Calculated properties

According to DFT-r2SCAN, tetragonal Ti₅Al₂Sn (space group I4/mmm) has a total magnetic moment of 0.00 μB/formula unit.
At the DFT-r2SCAN level, orthorhombic CoInF₅ (space group Cmcm) shows a total magnetic moment of 0.00 μB/formula unit.
According to r2SCAN+rVV10, triclinic Mn₄F₁₃ (space group P1) has a total magnetic moment of 15.00 μB/formula unit.
At the DFT-r2SCAN level, tetragonal Sr₂RuNbO₆ (space group P4/mmm) (remark: doubtful) shows a total magnetic moment of 1.00 μB/formula unit.
At the HISS level, Ta3VO8 (space group I-42m) (remark: another spin order may be lower) shows a total magnetic moment of 4.00 μB/formula unit.
At the DFT-r2SCAN level, triclinic VZr₂Se₃S₃ (space group P1) (remark: another spin order may be lower) shows a total magnetic moment of 1.01 μB/formula unit.
At the MS-PBEl level, MnTe (space group F-43m) (remark: other calculations of this phase find no net moment) shows a total magnetic moment of 5.00 μB/formula unit.
At the r2SCAN+rVV10 level, tetragonal BaC₄O₄ (space group I4/mcm) shows a total magnetic moment of 0.00 μB/formula unit.
At the rev-vdW-DF2 level, InHfS2 (space group P63/mmc) (remark: the magnetic order is undecided) shows a total magnetic moment of 0.2 μB/formula unit.
At the r2SCAN+U level, triclinic Ti₃Ta₆O₁₄ (space group P1̄) (remark: the magnetic order is undecided) shows a total magnetic moment of 0.96 μB/formula unit.
According to rVV10, tetragonal MnFe₂Al (space group I4/mmm) has a total magnetic moment of 0.00 μB/formula unit.
At the DFT-r2SCAN level, hexagonal TiNbGa (space group P6₃/mmc) shows a total magnetic moment of 0.00 μB/formula unit.
At the DFT-r2SCAN level, hexagonal WP (space group P6̄m2) shows a total magnetic moment of 0.00 μB/formula unit.
At the DFT-r2SCAN level, tetragonal Hf₄MnIn₃ (space group P4/mmm) shows a total magnetic moment of 2.17 μB/formula unit.
According to rVV10, full-Heusler Co₂FeSi has a total magnetic moment of 5.38 μB/formula unit.
At the sX-LDA level, tetragonal MnFeSe₂ (space group P4̄m2) (remark: other calculations of this phase find no net moment) shows a total magnetic moment of 8.93 μB/formula unit.
According to DFT (LDA), orthorhombic CoSiO₃ (space group Pmma) (remark: another spin order may be lower) has a total magnetic moment of 3.0 μB/formula unit.
According to r2SCAN+rVV10, monoclinic Sr(OH)F (space group Cm) has a total magnetic moment of 0.00 μB/formula unit.
According to r2SCAN+U, orthorhombic Sm₃FeO₆ (space group Cmc2₁) (remark: 4f moments left out) has a total magnetic moment of 5.0 μB/formula unit.
According to r2SCAN+U, Ba2NiCoO6 (space group C2/m) has a total magnetic moment of 0.00 μB/formula unit.
According to r2SCAN+U+rVV10, FeI2Br (space group Imm2) has a total magnetic moment of 0.00 μB/formula unit.
According to HSE06+D3, orthorhombic CuI (space group Pnma) has a total magnetic moment of 0.00 μB/formula unit.
At the r2SCAN+U level, triclinic CuNi₂Ti₃(PO₄)₆ (space group P1) shows a total magnetic moment of 0.00 μB/formula unit.
At the DFT-PBEsol level, tetragonal Ni₂Cu₇Be₈Pb (space group P4/nmm) shows a total magnetic moment of 0.00 μB/formula unit.
At the DFT-PBEsol level, trigonal MgCdMn₄Te₆ (space group P3m1) (remark: not the ground state) shows a total magnetic moment of 19.86 μB/formula unit.
According to r2SCAN+rVV10, triclinic Ag₄Se (space group P1̄) has a total magnetic moment of 0.00 μB/formula unit.
At the r2SCAN+rVV10 level, monoclinic Bi₂Se₃ (space group C2/m) shows a total magnetic moment of 0.00 μB/formula unit.
According to DFT-PBEsol, tetragonal Mn₃CuAs₂ (space group P4mm) (remark: another spin order may be lower) has a total magnetic moment of 6.65 μB/formula unit.
At the DFT-r2SCAN level, orthorhombic CaCoC₂H (space group Amm2) shows a total magnetic moment of 0.00 μB/formula unit.
At the DFT-r2SCAN level, Tl3AsS4 (space group R3m) shows a total magnetic moment of 0.00 μB/formula unit.
At the r2SCAN+U level, tetragonal Rb₂CoF₅ (space group P4/mmm) shows a total magnetic moment of 0.00 μB/formula unit.
At the DFT (LDA) level, cubic Sc₆TaVO₂ (space group Fm3̄m) (remark: another spin order may be lower) shows a total magnetic moment of 1.94 μB/formula unit.